crystal	space group	functional	unit cell volume [Å³]	number of formula units Z	volume per atom [Å³]
W3Ta2Si10	C2/m, monoclinic	PET-OMat-S (machine-learned potential)	422.8	2	14.09